With DFT (r2SCAN), we obtain for vacancy-ordered double perovskite Rb2TeBr6 [Fm-3m, cubic] a computed E_g (direct) of 2.413 eV.
Calculations on BaPrNiO4 [P4/nmm, tetragonal] with DFT (r2SCAN) yield a mass density of 6.57 g/cm³, an energy relative to competing phases of 73 meV atom⁻¹ and a DOS at E_F of 0.35 per eV per atom.
Calculations on CrWCl6 [P-31m, trigonal] with r²SCAN+U+rVV10 yield a largest atom-resolved magnetic moment of 2.80 μ_B and a volume magnetization μ_0M of 0.35 T.
Calculations on Rb2AuTl [I4/mmm, tetragonal] with DFT (r2SCAN) yield a largest atom-resolved magnetic moment of 0.46 μ_B, a volume magnetization μ_0M of 0.00 T, an absolute value of the spin polarization at E_F of 0.0 % and a lowest energy among non-FM spin configurations, referenced to FM of -97 meV per magnetic atom.